Computed values

According to r2SCAN, Mn3FeTe6 in R3 has an average Bader volume of Mn of 13.0 Å^3, an average Bader volume of Fe of 13.0 Å^3 and an average Bader volume of Te of 34.7 Å^3.